Computed values

r²SCAN+U run on Mg30MnFeO32 (Pmmm) finished: energy above the hull (EAH) = 7 meV atom⁻¹, D_calc = 3.74 g/cm^3
r²SCAN run on Sr2MgGa (Fm-3m) finished: ε2 at 3 eV excluding the intraband (Drude) term = 4.6, ε2 at 5 eV excluding the intraband (Drude) term = 2.7
r²SCAN run on rhombohedral Rb3TeO3F3 (No. 146), on the lattice of Cs3TeO3F3 finished: elastic stiffness constant C33 = 16.35 GPa, elastic stiffness constant C44 = 11.73 GPa, ν_VRH = 0.227, aggregate compressional wave velocity VP = 2.710 km/s, vt (polycrystal) = 1.610 km/s, θD from the mean sound velocity = 190.6 K
r²SCAN run on tetragonal Hf3Ir5B2 (No. 127), 193Ir Mössbauer spectrum finished: ⟨δ⟩ relative to Ir metal = 0.40 mm/s